DFT results

Within r2SCAN+rVV10 with HSE06 band edges, a vacancy on the Se sublattice (V_Se) in ordered AgInSe0.5S1.5 in C2 (remark: further charges may be stable) is found to have a unpaired electrons (charge +2) of 0.00, a unpaired electrons (charge 0) of 0.00 and a unpaired electrons (charge -1) of 1.